Calculated properties

- orthorhombic FeMnZr (space group Amm2): r²SCAN magnetic moment per atom 0.97 μ_B/atom
- hexagonal hafnium(0001) grown on orthorhombic antimony trisulfide (100): r2SCAN+rVV10 shortest distance across the interface 2.46 Å, interface dipole Δ 0.06 eV
- trigonal C3Ge2Sn5 (space group P3m1): rev-vdW-DF2 ΔE_f 0.77 eV/atom
- tetragonal AgF6Ir (space group I-4m2): r²SCAN energy above the convex hull 56 meV per atom, cohesive energy per atom 3.46 eV/atom, volumetric mass density 5.73 g cm⁻³, formation energy per atom including spin-orbit coupling -1.557 eV/atom
- beta-ferric oxide, T/K = 300: r2SCAN+U κ_ph 10 W/(m·K), isotopically pure lattice thermal conductivity 10 W/(m·K), κ_L at 100 nm grain size 6.2 W/(m·K), phonon thermal diffusivity D_ph 3.4 mm²/s, constant-volume heat capacity 3.06 MJ/(m³ K), heat-capacity-weighted anharmonic linewidth (% of frequency) 2.2 [measured: Fe2O3 (hematite, R-3c): thermal conductivity 11.28 W/(m K) (293 K)]
- Ba2LaTaO6 (space group P21/c): r²SCAN vibrational Helmholtz free energy at 50 K 48 meV per atom, vibrational Helmholtz free energy at 100 K 44 meV per atom, vibrational Helmholtz free energy at 200 K 29 meV per atom, vibrational Helmholtz free energy at 298 K 4 meV per atom, vibrational Helmholtz free energy at 600 K -112 meV per atom, vibrational Helmholtz free energy at 1000 K -323 meV per atom
- 2D heterostructure Mo0.5W0.5Se2/WSSe: r2SCAN+rVV10 with HSE06 band edges CBO (Mo0.5W0.5Se2 − WSSe) -0.339 eV
- B7FMg3O13 boracite: r²SCAN (remark: signs depend on the cell's orientation) piezoelectric charge coefficient d15 -1.1 pC/N, piezoelectric charge coefficient d22 0.9 pC/N, piezoelectric charge coefficient d31 -0.3 pC/N, piezoelectric charge coefficient d33 2.4 pC/N
- orthorhombic BiIn2O8Te (space group Cmmm): r²SCAN VLT (10 nm film) 80 %, width of the hyperbolic frequency range 1.36 eV, mean ε2 over 800–2500 nm (interband only, no Drude term) 0.01
- tetragonal In4Sc4Y5 (space group I4/m): r²SCAN DOS at E_F 0.71 per eV per atom
- SrIn2Cl4 (space group C2/m): r2SCAN+rVV10 intralayer electron effective mass 0.71 m0, n-type DOS effective mass 0.68 m0, effective DOS N_c (T = 300 K) 1.4e+19 cm^-3, energy offset of the second conduction band from the first 0.58 eV, effective mass of holes 1.6 m0, hole eff. mass (in-plane) 2.1 m0
- TlEuCl3 (space group Cmcm): r2SCAN+rVV10 energy above the convex hull 44 meV per atom, cohesive energy per atom 3.89 eV/atom, volumetric mass density 5.19 g cm⁻³, formation energy per atom including spin-orbit coupling -2.114 eV/atom
- monoclinic Ba6PtS5 (space group C2/m): r2SCAN+rVV10 specific isochoric heat capacity c_v at T = 298 K 0.245 J/g·K
- Bi6ZnO7(PO4)2 (space group C2): r²SCAN effective mass of holes in the a direction 4.6 m0, hole mass along the b-axis 5.9 m0
- orthorhombic Hf2PtRh5 (space group Pbam): r²SCAN average volume per atom 15.2 Å3/atom
- Zr2AuZn (space group P4/mmm), (110) surface, 4.4 Å film: PBEsol N(E) within ~0.2 eV of E_F 1.950 states/eV per atom